DFT results

| Crystal | Symmetry | Method | Remark | Result |
|---|---|---|---|---|
| TlCuOF | I2₁2₁2₁ | a test of r2SCAN+rVV10's magnetic order (no splitting calculated) | - | HSE06 mean altermagnetic band splitting 0.000 eV |
| radium erbium oxide (Ra₃Er₄O₉) | R-3 | HSE06 | 4f levels left out | theoretical Eg^dir 4.67 eV |